Simulation summary

PET-OMAD-S (machine-learned potential) run on Cr3Si-type V3Au finished: lowest optical phonon at the zone centre (negative if imaginary) = 85.77 cm⁻¹, mean linear thermal expansion coefficient at 300 K = 8.748 10⁻⁶/K, mean Grüneisen parameter at 300 K = 1.836, heat capacity at constant pressure at 300 K = 94.64 J/(mol K), entropy at 298.15 K = 123.64 J/(mol K)
GGA-PBEsol run on CuAu-ordered Ga0.5Al0.5As in P-4m2 finished: lowest optical phonon at the zone centre (negative if imaginary) = 83.36 cm⁻¹, mean linear thermal expansion coefficient at 300 K = 4.889 10⁻⁶/K, mean Grüneisen parameter at 300 K = 0.628, heat capacity at constant pressure at 300 K = 45.46 J/(mol K), entropy at 298.15 K = 60.96 J/(mol K)
PET-OMAD-S (machine-learned potential) run on half-Heusler LiInGe in F-43m finished: lowest optical phonon at the zone centre (negative if imaginary) = 181.6 cm⁻¹, mean linear thermal expansion coefficient at 300 K = 20.20 10⁻⁶/K, mean Grüneisen parameter at 300 K = 1.483, heat capacity at constant pressure at 300 K = 71.88 J/(mol K), entropy at 298.15 K = 101.58 J/(mol K)
GGA-PBEsol run on wurtzite GaP in P6_3mc finished: lowest optical phonon at the zone centre (negative if imaginary) = 73.16 cm⁻¹, mean linear thermal expansion coefficient at 300 K = 4.824 10⁻⁶/K, thermal expansion coefficient across the c axis at 300 K = 4.766 10⁻⁶/K, thermal expansion coefficient along the c axis at 300 K = 4.939 10⁻⁶/K, mean Grüneisen parameter at 300 K = 0.674, heat capacity at constant pressure at 300 K = 43.78 J/(mol K) [experiment: GaP (F-43m): Grüneisen parameter = 0.76 (high-temperature value, thermal expansion), heat capacity = 44.4 J/(mol K) (298 K); GaP (cubic, F-43m): linear thermal expansion coefficient = 5.3 10⁻⁶/K; GaP (zincblende, F-43m): linear thermal expansion coefficient = 5.3 10⁻⁶/K (300 K), linear thermal expansion coefficient = 5.3 10⁻⁶/K (single crystal, 300 K, n-type, 1-8e16 cm-3)]
PET-OMAD-S (machine-learned potential) run on AlBNAs in R3m finished: lowest optical phonon at the zone centre (negative if imaginary) = 150.2 cm⁻¹, mean linear thermal expansion coefficient at 300 K = 3.656 10⁻⁶/K, thermal expansion coefficient across the c axis at 300 K = 5.482 10⁻⁶/K, thermal expansion coefficient along the c axis at 300 K = 0.004 10⁻⁶/K, mean Grüneisen parameter at 300 K = 0.709, heat capacity at constant pressure at 300 K = 68.08 J/(mol K)
GGA-PBEsol run on half-Heusler LiZnP finished: lowest optical phonon at the zone centre (negative if imaginary) = 236.0 cm⁻¹, mean linear thermal expansion coefficient at 300 K = 15.00 10⁻⁶/K, mean Grüneisen parameter at 300 K = 1.345, heat capacity at constant pressure at 300 K = 66.12 J/(mol K), entropy at 298.15 K = 73.47 J/(mol K)
GGA-PBEsol run on ZrCoP in F-43m finished: lowest optical phonon at the zone centre (negative if imaginary) = 266.8 cm⁻¹, mean electronic relative permittivity = 17.46, mean linear thermal expansion coefficient at 300 K = 7.128 10⁻⁶/K, mean Grüneisen parameter at 300 K = 1.600, heat capacity at constant pressure at 300 K = 66.99 J/(mol K), entropy at 298.15 K = 72.00 J/(mol K)
GGA-PBE run on wurtzite BN finished: lowest optical phonon at the zone centre (negative if imaginary) = 472.7 cm⁻¹, mean linear thermal expansion coefficient at 300 K = 1.825 10⁻⁶/K, thermal expansion coefficient across the c axis at 300 K = 1.799 10⁻⁶/K, thermal expansion coefficient along the c axis at 300 K = 1.877 10⁻⁶/K, mean Grüneisen parameter at 300 K = 0.875, heat capacity at constant pressure at 300 K = 16.708 J/(mol K) [experiment: linear thermal expansion coefficient = 2.7 10⁻⁶/K (wurtzite, 296 K), linear thermal expansion coefficient = 2.3 10⁻⁶/K (wurtzite, in the basal plane, 300 K), linear thermal expansion coefficient = 2.7 10⁻⁶/K (wurtzite, along c, 300 K), heat capacity = 16.51 J/(mol K) (w-BN (wurtzite), 300 K)]
PET-OMAD-S (machine-learned potential) run on ordered Mg0.5Zn0.5Te in P-4m2 finished: lowest optical phonon at the zone centre (negative if imaginary) = 51.90 cm⁻¹, mean linear thermal expansion coefficient at 300 K = 7.610 10⁻⁶/K, mean Grüneisen parameter at 300 K = 0.727, heat capacity at constant pressure at 300 K = 47.74 J/(mol K), entropy at 298.15 K = 80.30 J/(mol K)
PET-OMAD-S (machine-learned potential) run on Ti2Sn in P6_3/mmc finished: lowest optical phonon at the zone centre (negative if imaginary) = 51.87 cm⁻¹, mean linear thermal expansion coefficient at 300 K = 13.24 10⁻⁶/K, thermal expansion coefficient across the c axis at 300 K = 11.26 10⁻⁶/K, thermal expansion coefficient along the c axis at 300 K = 17.21 10⁻⁶/K, mean Grüneisen parameter at 300 K = 2.067, heat capacity at constant pressure at 300 K = 71.49 J/(mol K)
GGA-PBEsol run on HfCu2In in Fm-3m finished: lowest optical phonon at the zone centre (negative if imaginary) = 141.3 cm⁻¹, mean linear thermal expansion coefficient at 300 K = 12.05 10⁻⁶/K, mean Grüneisen parameter at 300 K = 1.951, heat capacity at constant pressure at 300 K = 99.20 J/(mol K), entropy at 298.15 K = 155.52 J/(mol K)
PET-OMAD-S (machine-learned potential) run on SiC in P-6m2 finished: lowest optical phonon at the zone centre (negative if imaginary) = 124.5 cm⁻¹, mean linear thermal expansion coefficient at 300 K = 3.557 10⁻⁶/K, thermal expansion coefficient across the c axis at 300 K = 3.056 10⁻⁶/K, thermal expansion coefficient along the c axis at 300 K = 4.560 10⁻⁶/K, mean Grüneisen parameter at 300 K = 0.926, heat capacity at constant pressure at 300 K = 28.92 J/(mol K) [experiment: SiC (6H, P63mc): linear thermal expansion coefficient = 4.5 10⁻⁶/K, linear thermal expansion coefficient = 4.2 10⁻⁶/K (in the basal plane); SiC (phase not stated): Grüneisen parameter = 0.76 (300 K), heat capacity = 28 J/(mol K); SiC (α, hexagonal, P63mc): linear thermal expansion coefficient = 4.8 10⁻⁶/K (single crystal, along c, 293 to 1073 K)]